Crystal, Space group, Method, 50 K vibrational entropy [J/(mol K)], 100 K vibrational entropy [J/(mol K)], 200 K vibrational entropy [J/(mol K)], 298 K vibrational entropy [J/(mol K)], 600 K vibrational entropy [J/(mol K)], 1000 K vibrational entropy [J/(mol K)]
LaZn3As3, Pnma, r²SCAN, 35.7, 102.9, 203.0, 268.1, 387.8, 476.7
CsMnF4, P4/n, r2SCAN+U, 27.0, 68.4, 135.6, 184.2, 280.2, 355.2
Ca2AgCuF8, P-1, r²SCAN, 24, 84, 208, 305, 499, 648
Ca2NAt, R-3m, r²SCAN, 17.2, 47.6, 97.6, 132.4, 199.2, 249.6
Y4RhAl, F-43m, r²SCAN, 28.2, 87.6, 175.2, 231.6, 334.2, 410.4
Tl2MnGeTe4, I-42m, r2SCAN+rVV10, 107.2, 208.0, 332.0, 408.8, 546.4, 648.0
BaZnOTe, P63mc, r2SCAN+rVV10, 21.6, 57.2, 110.0, 145.2, 212.0, 262.0
PtBe5, F-43m, r²SCAN, 3.6, 15.6, 48.6, 82.8, 166.2, 237.6